KMoO2(AsO4) [Pnma, orthorhombic] by r2SCAN meta-GGA => electrons per atom (filled shells, K 3p) 6.0, band centre from the valence band top (filled shells, K 3p) -10.68 eV, electrons per atom (filled shells, Mo 4d) 3.4, band centre from the valence band top (filled shells, Mo 4d) -3.91 eV, electrons per atom (filled shells, As 4s) 0.5, band centre from the valence band top (filled shells, As 4s) -8.41 eV
Sr-Pt-Al compound Sr2PtAl7 [P-4m2, tetragonal] by r2SCAN meta-GGA => electrons per atom (filled shells, Pt 5d) 9.1, band centre from the Fermi level (filled shells, Pt 5d) -3.46 eV, electrons per atom (filled shells, Al 3p) 2.4, band centre from the Fermi level (filled shells, Al 3p) -2.95 eV
C8H13N3O5 [P21] by r2SCAN+rVV10 => electrons per atom (filled shells, C 2p) 2.5, band centre from the valence band top (filled shells, C 2p) -5.55 eV, electrons per atom (filled shells, H 1s) 0.6, band centre from the valence band top (filled shells, H 1s) -5.56 eV, electrons per atom (filled shells, O 2p) 4.7, band centre from the valence band top (filled shells, O 2p) -3.54 eV
potassium holmium yttrium oxide K3Ho2YO6 [C2/m, monoclinic] by r2SCAN meta-GGA => electrons per atom (filled shells, O 2p) 5.0, band centre from the valence band top (filled shells, O 2p) -1.08 eV
K5SnSb3 [P21/c] by r2SCAN+rVV10 => electrons per atom (filled shells, K 3p) 6.0, band centre from the valence band top (filled shells, K 3p) -14.69 eV, electrons per atom (filled shells, Sn 5s) 1.4, band centre from the valence band top (filled shells, Sn 5s) -7.45 eV, electrons per atom (filled shells, Sn 5p) 2.5, electrons per atom (filled shells, Sb 5s) 1.7
sodium strontium boride NaSrB12 [Fm-3m, cubic] by r2SCAN meta-GGA => electrons per atom (filled shells, B 2p) 2.5, band centre from the Fermi level (filled shells, B 2p) -3.76 eV
Bi4(P2S6)3 [P21/c, monoclinic] by r2SCAN+rVV10 => electrons per atom (filled shells, Bi 6s) 2.0, band centre from the valence band top (filled shells, Bi 6s) -9.90 eV, electrons per atom (filled shells, Bi 6p) 2.1, electrons per atom (filled shells, P 3p) 2.9, electrons per atom (filled shells, S 3p) 4.5, band centre from the valence band top (filled shells, S 3p) -2.33 eV
CaB9N [R-3m, rhombohedral] by r2SCAN meta-GGA => electrons per atom (filled shells, B 2p) 2.2, band centre from the valence band top (filled shells, B 2p) -4.74 eV, electrons per atom (filled shells, N 2p) 4.2, band centre from the valence band top (filled shells, N 2p) -5.13 eV
yttrium manganese germanide YMn6Ge6 [P6/mmm, hexagonal] by r2SCAN meta-GGA => electrons per atom (filled shells, Ge 4p) 2.9, band centre from the Fermi level (filled shells, Ge 4p) -3.52 eV
HfP2 [I4/mcm] by r2SCAN meta-GGA => electrons per atom (filled shells, Hf 5d) 3.0, band centre from the Fermi level (filled shells, Hf 5d) -3.47 eV, electrons per atom (filled shells, P 3p) 3.6, band centre from the Fermi level (filled shells, P 3p) -3.64 eV
Y-Ni-Ru compound Y6NiRu5 [Immm, orthorhombic] by r2SCAN meta-GGA => electrons per atom (filled shells, Y 4d) 2.1, band centre from the Fermi level (filled shells, Y 4d) -1.86 eV, electrons per atom (filled shells, Ni 3d) 8.9, band centre from the Fermi level (filled shells, Ni 3d) -1.65 eV, electrons per atom (filled shells, Ru 4d) 7.5, band centre from the Fermi level (filled shells, Ru 4d) -1.48 eV
Ti-Ga compound Ti2Ga3 [P4/m, tetragonal] by r2SCAN meta-GGA => electrons per atom (filled shells, Ti 3d) 3.0, band centre from the Fermi level (filled shells, Ti 3d) -1.57 eV, electrons per atom (filled shells, Ga 4s) 1.1, band centre from the Fermi level (filled shells, Ga 4s) -6.77 eV, electrons per atom (filled shells, Ga 4p) 2.3, band centre from the Fermi level (filled shells, Ga 4p) -3.57 eV
TiBiSb [Fmmm] by r2SCAN meta-GGA => electrons per atom (filled shells, Ti 3d) 3.0, band centre from the Fermi level (filled shells, Ti 3d) -1.65 eV, electrons per atom (filled shells, Bi 6s) 1.8, band centre from the Fermi level (filled shells, Bi 6s) -11.32 eV, electrons per atom (filled shells, Bi 6p) 3.3, band centre from the Fermi level (filled shells, Bi 6p) -3.24 eV
francium iron selenide FrFe2Se3 [Cmcm, orthorhombic] by r2SCAN+rVV10 => electrons per atom (filled shells, Fe 3d) 6.4, band centre from the valence band top (filled shells, Fe 3d) -3.07 eV, electrons per atom (filled shells, Se 4p) 4.8, band centre from the valence band top (filled shells, Se 4p) -2.46 eV
Ti4Sn2CO [P-3m1] by r2SCAN meta-GGA => electrons per atom (filled shells, Ti 3d) 2.9, band centre from the Fermi level (filled shells, Ti 3d) -2.40 eV, electrons per atom (filled shells, Sn 5s) 1.4, band centre from the Fermi level (filled shells, Sn 5s) -7.88 eV, electrons per atom (filled shells, Sn 5p) 2.9, band centre from the Fermi level (filled shells, Sn 5p) -3.59 eV
Sr6Rh2Pt [P-31m] by r2SCAN meta-GGA => electrons per atom (filled shells, Rh 4d) 9.2, band centre from the Fermi level (filled shells, Rh 4d) -1.39 eV, electrons per atom (filled shells, Pt 5d) 9.6, band centre from the Fermi level (filled shells, Pt 5d) -2.69 eV
Hf3Ni4P4 [Immm] by r2SCAN meta-GGA => electrons per atom (filled shells, Hf 5d) 3.3, band centre from the Fermi level (filled shells, Hf 5d) -3.92 eV, electrons per atom (filled shells, Ni 3d) 8.9, band centre from the Fermi level (filled shells, Ni 3d) -2.68 eV, electrons per atom (filled shells, P 3p) 3.8, band centre from the Fermi level (filled shells, P 3p) -5.39 eV
Sc3Ru3SiSb2 [P-62m, hexagonal] by r2SCAN meta-GGA => electrons per atom (filled shells, Sb 5s) 1.5, band centre from the Fermi level (filled shells, Sb 5s) -10.42 eV, electrons per atom (filled shells, Sb 5p) 3.8, band centre from the Fermi level (filled shells, Sb 5p) -3.69 eV
Zn(NH3)2(NH2)Br [P21/c, monoclinic] by r2SCAN+rVV10 => electrons per atom (filled shells, Zn 3d) 10, band centre from the valence band top (filled shells, Zn 3d) -4.11 eV, electrons per atom (filled shells, N 2p) 4.5, band centre from the valence band top (filled shells, N 2p) -4.53 eV, electrons per atom (filled shells, H 1s) 0.4, band centre from the valence band top (filled shells, H 1s) -6.29 eV
C12H9ClN2O4 [P-1, triclinic] by r2SCAN+rVV10 => electrons per atom (filled shells, N 2p) 3.4, band centre from the valence band top (filled shells, N 2p) -5.56 eV, electrons per atom (filled shells, Cl 3p) 1.4, band centre from the valence band top (filled shells, Cl 3p) -7.95 eV
KAsP2O8 [P-3] by r2SCAN meta-GGA => electrons per atom (filled shells, K 3p) 6.0, band centre from the valence band top (filled shells, K 3p) -10.36 eV, electrons per atom (filled shells, As 4s) 0.6, band centre from the valence band top (filled shells, As 4s) -11.62 eV, electrons per atom (filled shells, As 4p) 1.2, band centre from the valence band top (filled shells, As 4p) -7.90 eV
calcium rhodium zinc arsenide Ca2Rh5ZnAs2 [P4/mbm, tetragonal] by r2SCAN meta-GGA => electrons per atom (filled shells, As 4p) 3.6, band centre from the Fermi level (filled shells, As 4p) -5.14 eV
C6H8N12Zn [P-1, triclinic] by r2SCAN+rVV10 => electrons per atom (filled shells, Zn 3d) 9.9, band centre from the valence band top (filled shells, Zn 3d) -5.32 eV, electrons per atom (filled shells, C 2p) 2.6, band centre from the valence band top (filled shells, C 2p) -6.48 eV, electrons per atom (filled shells, N 2p) 3.3, band centre from the valence band top (filled shells, N 2p) -4.95 eV
KAgTeCl6 [P312, trigonal] by r2SCAN+rVV10 => electrons per atom (filled shells, K 3p) 6.0, band centre from the valence band top (filled shells, K 3p) -12.28 eV, electrons per atom (filled shells, Ag 4d) 9.9, band centre from the valence band top (filled shells, Ag 4d) -1.43 eV, electrons per atom (filled shells, Te 5s) 2.0, band centre from the valence band top (filled shells, Te 5s) -10.87 eV
La-Co-Al compound LaCo2Al3 [Cmcm, orthorhombic] by r2SCAN meta-GGA => electrons per atom (filled shells, La 5d) 2.4, band centre from the Fermi level (filled shells, La 5d) -2.21 eV, electrons per atom (filled shells, La 4f) 0.2, band centre from the Fermi level (filled shells, La 4f) -1.59 eV, electrons per atom (filled shells, Co 3d) 7.9, band centre from the Fermi level (filled shells, Co 3d) -2.30 eV
lead mercury chloride Pb4HgCl8 [C2/m, monoclinic] by r2SCAN+rVV10 => electrons per atom (filled shells, Pb 6s) 2.0, band centre from the valence band top (filled shells, Pb 6s) -6.46 eV, electrons per atom (filled shells, Pb 6p) 1.3, electrons per atom (filled shells, Hg 5d) 10, band centre from the valence band top (filled shells, Hg 5d) -4.37 eV, electrons per atom (filled shells, Cl 3p) 5.5
CdZnSeS [P3m1, trigonal] by r2SCAN meta-GGA => electrons per atom (filled shells, Cd 4d) 10, band centre from the valence band top (filled shells, Cd 4d) -7.80 eV, electrons per atom (filled shells, Zn 3d) 10, band centre from the valence band top (filled shells, Zn 3d) -6.18 eV, electrons per atom (filled shells, Se 4p) 5.2, band centre from the valence band top (filled shells, Se 4p) -2.17 eV
lead magnesium chromium oxide PbMgCr2O8 [P-3m1, trigonal] by r2SCAN meta-GGA => electrons per atom (filled shells, O 2p) 4.8, band centre from the valence band top (filled shells, O 2p) -2.22 eV
C10H12N2O5S [P21, monoclinic] by r2SCAN+rVV10 => electrons per atom (filled shells, C 2p) 2.7, band centre from the valence band top (filled shells, C 2p) -4.42 eV, electrons per atom (filled shells, H 1s) 0.6, band centre from the valence band top (filled shells, H 1s) -5.63 eV, electrons per atom (filled shells, O 2p) 4.7, band centre from the valence band top (filled shells, O 2p) -3.34 eV
PuSnBr5 [P21/m] by r2SCAN+rVV10 => electrons per atom (filled shells, Br 4p) 5.3, band centre from the valence band top (filled shells, Br 4p) -2.65 eV
lithium gold oxide Li3AuO2 [P42/mnm, tetragonal] by r2SCAN meta-GGA => electrons per atom (filled shells, Au 5d) 9.4, band centre from the valence band top (filled shells, Au 5d) -2.77 eV, electrons per atom (filled shells, O 2p) 5.3, band centre from the valence band top (filled shells, O 2p) -2.33 eV
Pb3Ga10GeO20 [C2/m, monoclinic] by r2SCAN meta-GGA => electrons per atom (filled shells, Pb 6s) 1.8, band centre from the valence band top (filled shells, Pb 6s) -5.13 eV, electrons per atom (filled shells, Pb 6p) 0.8, band centre from the valence band top (filled shells, Pb 6p) -2.46 eV, electrons per atom (filled shells, Ga 4s) 0.5, band centre from the valence band top (filled shells, Ga 4s) -5.74 eV